formula & symmetry & system & method & remark & result \\
\hline
hexagonal SrCaP₂ & P6̄2m & substitutional C on the P site (CP), 4h site at (1/3, 2/3, 0.31) & r2SCAN+rVV10 with HSE06 band edges & - & zero phonon line (hole capture at charge -1) 0.97 eV; relaxation energy (hole capture at charge -1) 0.35 eV; mean phonon energy (hole capture at charge -1) 35 meV; lower bound on the Huang Rhys factor (hole capture at charge -1) 10.1; classical barrier to nonradiative capture (hole capture at charge -1) 0.27 eV; emission peak if radiative (hole capture at charge -1) 0.62 eV \\
hexagonal Sc₂(SeO₃)₃ & P6₃/m & O vacancy (VO), 12i position, fractional coordinates 0.17, 0.75, 0.58 & r2SCAN with HSE06 band edges & further charges may be stable & zero phonon line (electron capture at charge +1) 3.37 eV; relaxation energy (electron capture at charge +1) 1.07 eV; mean phonon energy (electron capture at charge +1) 73 meV; lower bound on the Huang Rhys factor (electron capture at charge +1) 14.7; classical barrier to nonradiative capture (electron capture at charge +1) 1.24 eV; emission peak if radiative (electron capture at charge +1) 2.30 eV \\
rhombohedral RbPt₂S₃ & R3̄m & interstitial H (Hᵢ) & r2SCAN with HSE06 band edges & - & zero phonon line (hole capture at charge 0) 1.13 eV; relaxation energy (hole capture at charge 0) 0.55 eV; emission peak if radiative (hole capture at charge 0) 0.57 eV; emission width at 300 K (hole capture at charge 0) 0.41 eV \\
CsHoZnTe3 & Cmcm & Zr on Ho's site & r2SCAN+rVV10 with HSE06 band edges & - & zero phonon line (hole capture at charge 0) 1.16 eV; relaxation energy (hole capture at charge 0) 0.22 eV; mean phonon energy (hole capture at charge 0) 17 meV; lower bound on the Huang Rhys factor (hole capture at charge 0) 13.0; classical barrier to nonradiative capture (hole capture at charge 0) 1.00 eV; emission peak if radiative (hole capture at charge 0) 0.94 eV \\
B-Ta₂O₅ & C2/c & substitutional Er on the Ta site (ErTa) & DD-RSH-CAM & further charges may be stable & zero phonon line (electron capture at charge -1) 3.61 eV; relaxation energy (electron capture at charge -1) 1.81 eV; mean phonon energy (electron capture at charge -1) 50 meV; lower bound on the Huang Rhys factor (electron capture at charge -1) 35.9; classical barrier to nonradiative capture (electron capture at charge -1) 0.45 eV; emission peak if radiative (electron capture at charge -1) 1.80 eV \\
triclinic La₃Mo₄O₁₆F & P1̄ & La vacancy (VLa), 2i position, fractional coordinates 0.11, 0.16, 0.24 & r2SCAN with HSE06 band edges & - & zero phonon line (electron capture at charge +1) 2.89 eV; relaxation energy (electron capture at charge +1) 1.99 eV; emission peak if radiative (electron capture at charge +1) 0.90 eV; emission width at 300 K (electron capture at charge +1) 0.85 eV \\
Cs2CdSn3Se8 & P212121 & Sn vacancy, site 4a at 0.24 0.44 0.32 & r2SCAN+rVV10 with HSE06 band edges & further charges may be stable & zero phonon line (electron capture at charge +1) 1.06 eV; relaxation energy (electron capture at charge +1) 0.70 eV \\
rhombohedral RbDyS₂ & R3̄m & S vacancy (VS) & r2SCAN+rVV10 with HSE06 band edges & further charges may be stable & zero phonon line (hole capture at charge +1) 1.77 eV; relaxation energy (hole capture at charge +1) 0.70 eV; mean phonon energy (hole capture at charge +1) 21 meV; lower bound on the Huang Rhys factor (hole capture at charge +1) 33.0; classical barrier to nonradiative capture (hole capture at charge +1) 0.41 eV; emission peak if radiative (hole capture at charge +1) 1.07 eV \\
scheelite-type KTcO₄ & - & substitutional Cl on the O site (ClO) & r2SCAN with HSE06 band edges & - & zero phonon line (hole capture at charge 0) 2.83 eV; relaxation energy (hole capture at charge 0) 1.01 eV; mean phonon energy (hole capture at charge 0) 53 meV; lower bound on the Huang Rhys factor (hole capture at charge 0) 18.8; classical barrier to nonradiative capture (hole capture at charge 0) 0.82 eV; emission peak if radiative (hole capture at charge 0) 1.82 eV \\
cubic Zn₄TeSe₃ & P4̄3m & Te-on-Zn antisite (TeZn) & DD-RSH-CAM & - & zero phonon line (electron capture at charge +1) 1.68 eV; relaxation energy (electron capture at charge +1) 0.50 eV; mean phonon energy (electron capture at charge +1) 19 meV; lower bound on the Huang Rhys factor (electron capture at charge +1) 26.0; classical barrier to nonradiative capture (electron capture at charge +1) 0.69 eV; emission peak if radiative (electron capture at charge +1) 1.18 eV \\
monoclinic RhSnS & P2₁/c & substitutional F on the S site (FS) & r2SCAN with HSE06 band edges & further charges may be stable & zero phonon line (electron capture at charge 0) 0.34 eV; relaxation energy (electron capture at charge 0) 0.14 eV; mean phonon energy (electron capture at charge 0) 24 meV; lower bound on the Huang Rhys factor (electron capture at charge 0) 5.7; classical barrier to nonradiative capture (electron capture at charge 0) 0.07 eV \\
monoclinic Li₂HfO₃ & C2/c & Li-on-Hf antisite (LiHf) & r2SCAN with HSE06 band edges & - & zero phonon line (electron capture at charge -2) 4.00 eV; relaxation energy (electron capture at charge -2) 1.52 eV; mean phonon energy (electron capture at charge -2) 58 meV; lower bound on the Huang Rhys factor (electron capture at charge -2) 26.5; classical barrier to nonradiative capture (electron capture at charge -2) 1.01 eV; emission peak if radiative (electron capture at charge -2) 2.48 eV \\
MoO₃-II & - & substitutional F on the O site (FO), crystallographic site 2e, x/a = 0.6, y/b = 0.25, z/c = 0.18 & HSE & - & zero phonon line (hole capture at charge 0) 2.37 eV; relaxation energy (hole capture at charge 0) 0.61 eV; mean phonon energy (hole capture at charge 0) 92 meV; lower bound on the Huang Rhys factor (hole capture at charge 0) 6.7; classical barrier to nonradiative capture (hole capture at charge 0) 1.26 eV; emission peak if radiative (hole capture at charge 0) 1.76 eV \\
orthorhombic CoSbS₃ & Pnma & Co interstitial (Coᵢ) & r2SCAN with HSE06 band edges & further charges may be stable & zero phonon line (electron capture at charge +2) 0.73 eV; relaxation energy (electron capture at charge +2) 0.14 eV; mean phonon energy (electron capture at charge +2) 28 meV; classical barrier to nonradiative capture (electron capture at charge +2) 0.65 eV; emission peak if radiative (electron capture at charge +2) 0.59 eV; emission width at 300 K (electron capture at charge +2) 0.21 eV \\
TiSn9O20 & C2/m & interstitial H & r2SCAN with HSE06 band edges & further charges may be stable & zero phonon line (hole capture at charge 0) 2.83 eV; relaxation energy (hole capture at charge 0) 0.77 eV; mean phonon energy (hole capture at charge 0) 76 meV; lower bound on the Huang Rhys factor (hole capture at charge 0) 10.0; classical barrier to nonradiative capture (hole capture at charge 0) 1.39 eV; emission peak if radiative (hole capture at charge 0) 2.06 eV \\
4H-ZnS & P6₃mc & Zn interstitial (Znᵢ) & DD-RSH-CAM & further charges may be stable & zero phonon line (hole capture at charge +1) 2.86 eV; relaxation energy (hole capture at charge +1) 0.79 eV; emission peak if radiative (hole capture at charge +1) 2.06 eV; emission width at 300 K (hole capture at charge +1) 0.50 eV \\
rhombohedral Rb₂Cd(SeO₃)₂ & R3̄m & substitutional In on the Cd site (InCd) & r2SCAN with HSE06 band edges & - & zero phonon line (hole capture at charge -1) 3.55 eV; relaxation energy (hole capture at charge -1) 1.58 eV; mean phonon energy (hole capture at charge -1) 36 meV; lower bound on the Huang Rhys factor (hole capture at charge -1) 43.2; classical barrier to nonradiative capture (hole capture at charge -1) 0.61 eV; emission peak if radiative (hole capture at charge -1) 1.97 eV \\
rhombohedral CdAl₄As₄Se & R3m & substitutional Li on the Cd site (LiCd) & r2SCAN with HSE06 band edges & further charges may be stable & zero phonon line (electron capture at charge 0) 1.86 eV; relaxation energy (electron capture at charge 0) 0.50 eV; mean phonon energy (electron capture at charge 0) 28 meV; lower bound on the Huang Rhys factor (electron capture at charge 0) 17.7; classical barrier to nonradiative capture (electron capture at charge 0) 0.93 eV; emission peak if radiative (electron capture at charge 0) 1.37 eV \\
olivine-type Mg₂GeSe₄ & - & Ge-on-Se antisite (GeSe), crystallographic site 8d, x/a = 0.17, y/b = 0.52, z/c = 0.25 & r2SCAN with HSE06 band edges & - & zero phonon line (hole capture at charge +1) 1.52 eV; relaxation energy (hole capture at charge +1) 0.57 eV; mean phonon energy (hole capture at charge +1) 19 meV; lower bound on the Huang Rhys factor (hole capture at charge +1) 29.4; classical barrier to nonradiative capture (hole capture at charge +1) 0.39 eV; emission peak if radiative (hole capture at charge +1) 0.95 eV \\
hexagonal La₃ZnAlS₇ & P6₃ & substitutional Cr on the Zn site (CrZn) & r2SCAN with HSE06 band edges & further charges may be stable & zero phonon line (hole capture at charge -1) 2.14 eV; relaxation energy (hole capture at charge -1) 0.72 eV; mean phonon energy (hole capture at charge -1) 19 meV; lower bound on the Huang Rhys factor (hole capture at charge -1) 37.7; classical barrier to nonradiative capture (hole capture at charge -1) 0.70 eV; emission peak if radiative (hole capture at charge -1) 1.42 eV \\
RbDyO2 & R-3m & Mn on Dy's site & r2SCAN with HSE06 band edges & - & zero phonon line (electron capture at charge +1) 2.77 eV; relaxation energy (electron capture at charge +1) 1.65 eV; mean phonon energy (electron capture at charge +1) 51 meV; lower bound on the Huang Rhys factor (electron capture at charge +1) 32.3; classical barrier to nonradiative capture (electron capture at charge +1) 0.19 eV; emission peak if radiative (electron capture at charge +1) 1.12 eV \\
cubic ZnAl₂S₄ & Fd3̄m & S-on-Al antisite (SAl) & r2SCAN with HSE06 band edges & - & zero phonon line (hole capture at charge 0) 1.91 eV; relaxation energy (hole capture at charge 0) 0.75 eV; mean phonon energy (hole capture at charge 0) 27 meV; lower bound on the Huang Rhys factor (hole capture at charge 0) 28.0; classical barrier to nonradiative capture (hole capture at charge 0) 0.46 eV; emission peak if radiative (hole capture at charge 0) 1.17 eV \\
witherite (BaCO₃) & Pnma & substitutional F on the O site (FO), crystallographic site 8d, x/a = 0.08, y/b = 0.04, z/c = 0.82 & r2SCAN with HSE06 band edges & - & zero phonon line (hole capture at charge 0) 3.37 eV; relaxation energy (hole capture at charge 0) 2.83 eV; mean phonon energy (hole capture at charge 0) 59 meV; lower bound on the Huang Rhys factor (hole capture at charge 0) 47.7; classical barrier to nonradiative capture (hole capture at charge 0) 0.03 eV \\
tetragonal SrWO₄ & P4/nbm & substitutional Li on the Sr site (LiSr) & r2SCAN with HSE06 band edges & - & zero phonon line (electron capture at charge 0) 3.85 eV; relaxation energy (electron capture at charge 0) 1.47 eV; mean phonon energy (electron capture at charge 0) 62 meV; classical barrier to nonradiative capture (electron capture at charge 0) 0.96 eV; emission peak if radiative (electron capture at charge 0) 2.38 eV; emission width at 300 K (electron capture at charge 0) 0.78 eV \\
HgCd3Cl8 & R-3m & Mn on Cd's site & r2SCAN+rVV10 with HSE06 band edges & - & zero phonon line (electron capture at charge +1) 2.62 eV \\
V2O5 & Cc & Si on V's site, site 4a at 0 0.13 0 & r2SCAN with HSE06 band edges & - & zero phonon line (electron capture at charge 0) 2.24 eV; relaxation energy (electron capture at charge 0) 1.12 eV; mean phonon energy (electron capture at charge 0) 64 meV; lower bound on the Huang Rhys factor (electron capture at charge 0) 17.5; classical barrier to nonradiative capture (electron capture at charge 0) 0.28 eV; emission peak if radiative (electron capture at charge 0) 1.12 eV \\
tetragonal AlN & P4₂/mnm & substitutional Eu on the Al site (EuAl) & r2SCAN with HSE06 band edges & - & zero phonon line (hole capture at charge -1) 3.51 eV; relaxation energy (hole capture at charge -1) 0.69 eV; mean phonon energy (hole capture at charge -1) 74 meV; lower bound on the Huang Rhys factor (hole capture at charge -1) 9.3; classical barrier to nonradiative capture (hole capture at charge -1) 2.91 eV; emission peak if radiative (hole capture at charge -1) 2.83 eV \\
tetragonal YCuOSe & P4/nmm & Y-on-Cu antisite (YCu) & r2SCAN with HSE06 band edges & - & zero phonon line (hole capture at charge +1) 1.34 eV; relaxation energy (hole capture at charge +1) 0.45 eV; mean phonon energy (hole capture at charge +1) 19 meV; lower bound on the Huang Rhys factor (hole capture at charge +1) 23.4; classical barrier to nonradiative capture (hole capture at charge +1) 0.43 eV; emission peak if radiative (hole capture at charge +1) 0.88 eV \\
trigonal Cs₂ZrF₆ & P3̄m1 & substitutional Sc on the Zr site (ScZr) & r2SCAN with HSE06 band edges & further charges may be stable & zero phonon line (electron capture at charge 0) 5.69 eV; relaxation energy (electron capture at charge 0) 2.68 eV; mean phonon energy (electron capture at charge 0) 49 meV; lower bound on the Huang Rhys factor (electron capture at charge 0) 54.7; classical barrier to nonradiative capture (electron capture at charge 0) 0.85 eV; emission peak if radiative (electron capture at charge 0) 3.02 eV \\
Ca2Sb2O7 & Imma & N on O's site, site 4e at 0 0.25 0.85 & r2SCAN with HSE06 band edges & - & zero phonon line (electron capture at charge 0) 2.00 eV \\
monoclinic SbAs₃Se₆ & P2₁/m & Se-on-As antisite (SeAs), crystallographic site 2e, x/a = 0.36, y/b = 0.25, z/c = 0.95 & r2SCAN+rVV10 with HSE06 band edges & further charges may be stable & zero phonon line (hole capture at charge -1) 0.73 eV; relaxation energy (hole capture at charge -1) 0.73 eV \\
bixbyite In2O3 & Ia-3 & interstitial Cu & r2SCAN with HSE06 band edges & - & zero phonon line (hole capture at charge +1) 1.53 eV \\